When Cs10Mo6N15 [R-3c, no. 167] is calculated with r²SCAN, the total magnetic moment per formula unit is 0.00 μB. We ran HSE06 on Ag2AlBSe4 [I-4] and found that its net magnetic moment is 0.00 μB per formula unit.